Simulation summary

[r2SCAN+U] Li3Al2CrO6 (C2/m): hole effective mass at 12 degrees from the crystallographic a direction = 2.7 m_0, hole effective mass mh* at 12° from the (001) normal = 9.3 m_0, effective hole mass parallel to b = 11 m_0
[r²SCAN] InO6Rb3Y2 (C2/m): hole effective mass at 16° from [101] = 3.4 m_0, effective hole mass parallel to b = 4.4 m_0, hole effective mass at 8° from [10−1] = 4.5 m_0
[r2SCAN+rVV10] BaGa2UCl8 (Pmmm): hole effective mass along [100] = 1.2 m_0, hole effective mass along c = 1.7 m_0, effective hole mass parallel to b = 3.5 m_0
[r2SCAN+rVV10] I6InRb5 (C2/m): hole effective mass at 8° from [101] = 2.9 m_0, hole effective mass at 8° from [10−1] = 6.5 m_0, effective hole mass parallel to b = 18 m_0
[r²SCAN] NaZnSiO3(OH) (P212121): hole effective mass along c = 1.9 m_0, effective hole mass parallel to b = 3.3 m_0, hole effective mass along [100] = 8.1 m_0
[r2SCAN+rVV10] AsF6PbTl (P3): hole effective mass in the ab plane = 6.9 m_0, hole effective mass along c = 3.0 m_0
[r²SCAN] AlLi2O12P3Sr2 (P2_1/c): hole effective mass at 2 degrees from the crystallographic a direction = 9.0 m_0, hole effective mass mh* at 2° from the (001) normal = 12 m_0
[r2SCAN+rVV10] C6H34B20N2O2 (P-1): hole effective mass at 9 degrees from the crystallographic a direction = 10 m_0, mh* (11° from b*) = 21 m_0
[r2SCAN+rVV10] C14H14O3 (P-1): hole effective mass at 10° from [10−1] = 15 m_0, hole effective mass at 20° from the b axis = 28 m_0
[r2SCAN+U] Ga4LiO8V (C2/m): effective hole mass parallel to b = 11 m_0, hole effective mass along c = 40 m_0
[r2SCAN+U] AgMnO7V2 (C2): hole effective mass at 15° from [101] = 2.2 m_0, effective hole mass parallel to b = 2.6 m_0, hole effective mass at 9° from [10−1] = 4.3 m_0
[r²SCAN] CaBi2PdO6 (R3): hole effective mass in the ab plane = 2.8 m_0, hole effective mass along c = 1.6 m_0